Computed values

Task: estimate the r2SCAN result for tetragonal LaAsO<sub>4</sub> in #141.
Answer: average electron effective mass 0.63 m₀

Task: estimate the r2SCAN+rVV10 result for monoclinic Rb<sub>2</sub>Ag<sub>2</sub>NpSe<sub>4</sub> in #12.
Answer: average electron effective mass 6.50 m₀

Q: What does r2SCAN give for tetragonal Ra<sub>2</sub>InO<sub>3</sub>Cl in #129?
A: The average electron effective mass is 0.33 m₀.

In the lab, unstrained CdS (phase not stated) shows an electron mass of 0.21 m_e (weighted average over directions).
Q: What does WC give for CdS in P3m1 (on the lattice of HgS)?
A: The average electron effective mass is 0.11 m₀.

Q: What does PBEsol give for BaMgBiH in P4/nmm?
A: The average electron effective mass is 0.31 m₀.

Task: estimate the HSE06 result for NaBiSeTe in R3m.
Answer: average electron effective mass 0.17 m₀

Q: What does LDA give for spinel ZnGa2O4 in Fd-3m (+0.8% uniaxial strain along [001])?
A: The average electron effective mass is 0.24 m₀.

Q: What does r2SCAN+rVV10 give for monoclinic Ac<sub>4</sub>N<sub>2</sub>Te<sub>2</sub>S in #12?
A: The average electron effective mass is 0.75 m₀.

Task: estimate the r2SCAN+U result for Ca2CoWO6 in C2/m.
Answer: average electron effective mass 2.10 m₀

Task: estimate the r2SCAN result for NaAgPdF6 in P-31c.
Answer: average electron effective mass 3.50 m₀

Q: What does r2SCAN give for h-YInO<sub>3</sub>?
A: The average electron effective mass is 0.41 m₀.

Q: What does r2SCAN give for monoclinic BaV<sub>2</sub>TeO<sub>8</sub> in #12?
A: The average electron effective mass is 1.20 m₀.

Task: estimate the revTPSS result for orthorhombic Cu<sub>2</sub>SiS<sub>2</sub>Te in #44.
Answer: average electron effective mass 0.29 m₀

Task: estimate the HSE06+D3 result for triclinic C<sub>20</sub>H<sub>16</sub>Br<sub>2</sub> in #2 (ε<sub>biax</sub> = +0.75% in the (001) plane).
Answer: average electron effective mass 1.78 m₀

Q: What does r2SCAN+rVV10 give for monoclinic La<sub>4</sub>MnSe<sub>7</sub> in #8?
A: The average electron effective mass is 0.68 m₀.

Q: What does HSE06 give for Pb3ZnSe4 in Amm2?
A: The average electron effective mass is 0.22 m₀.